DFT results

When Ca4SiP (space group I41/amd) is calculated with r2SCAN, the energy above hull is 18 meV/atom, the cohesive energy is 3.55 eV/atom, the states at Fermi level is 0.43 per eV per atom, the unenhanced Sommerfeld coefficient is 6.00 mJ/(mol K²) and the density is 2.14 g/cm³.
We ran r2SCAN on Al3Li4Ge3O12Cl sodalite and found that its isochoric heat capacity (50 K) is 53 J/(mol K), its isochoric heat capacity (100 K) is 154 J/(mol K), its isochoric heat capacity (200 K) is 308 J/(mol K), its isochoric heat capacity (298 K) is 400 J/(mol K), its isochoric heat capacity (600 K) is 515 J/(mol K) and its isochoric heat capacity (1000 K) is 550 J/(mol K).
We ran r2SCAN on ErNb6Sn5 (space group R-3m) and found that its energy above hull is 0.0 meV/atom, its states at Fermi level is 0.39 per eV per atom, its unenhanced Sommerfeld coefficient is 11.0 mJ/(mol K²) and its density is 8.75 g/cm³.
We ran PBEsol+DMFT on a free-standing 2D crystal of Pt2VMoSe8 (space group P2) (2L) and found that its electronic heat capacity coefficient γ is 26.66 mJ/(mol K²).
When TiNb2Mo (space group Immm) is calculated with r2SCAN, the energy above hull is 16 meV/atom, the cohesive energy is 5.85 eV/atom, the states at Fermi level is 1.09 per eV per atom, the unenhanced Sommerfeld coefficient is 10.24 mJ/(mol K²) and the density is 8.02 g/cm³.
When non-crystalline B38C31H11N20 (3.148 g/cc) is calculated with r²SCAN+rVV10 (remark: a learned potential made the glass; the glass is under strong stress), the vibrational entropy at 300 K is 0.509 k_B per atom and the zero-point energy is 177 meV/atom.
When PbPtBaH2 (space group P63/mmc) is calculated with r2SCAN, the energy above hull is 36 meV/atom, the cohesive energy is 3.67 eV/atom, the states at Fermi level is 0.25 per eV per atom, the unenhanced Sommerfeld coefficient is 2.95 mJ/(mol K²), the density is 9.29 g/cm³ and the formation energy with spin-orbit coupling is -0.632 eV/atom.
When C20H12N4NiS8 (space group P-1) is calculated with PBEsol+DMFT, the electronic heat capacity coefficient γ is 35.96 mJ/(mol K²).